crystal	symmetry	functional	cell volume (Z = 2) [Å³]
Hf2Nb3WN6	Amm2	DFT (r2SCAN)	260.5